Formula	Symmetry	Method	Result
Lu6PtIn2	P-62m, hexagonal	DFT (PBEsol)	density of states N(E) averaged over approximately EF ± 0.2 eV 1.231 states/eV per atom
GdFe2	F-43m	MS-B86bl	density of states N(E) averaged over approximately EF ± 0.2 eV 1.001 states/eV per atom; spin polarization around the Fermi energy -55.41 %; largest single-site spin moment (m_max) 7.155 μB